Compound & Symmetry & Theory & Result \\
\hline
LaAu2InSn & P4/nmm & r2SCAN & formation energy from the elements -0.71 eV per atom \\
Al$_4$CuRu$_3$ & P4/mmm, No. 123 & PBEsol & density of states within about 0.4 eV of the Fermi energy 0.410 states/eV per atom \\